First-principles data

Q: What does r²SCAN give for HfV2TiN2 (Pm) (remark: doubtful: the cell's symmetry or starting geometry may have kept it from a lower structure)?
A: The V-site bond length averaged over the 3 nearest neighbours is 2.011 Å.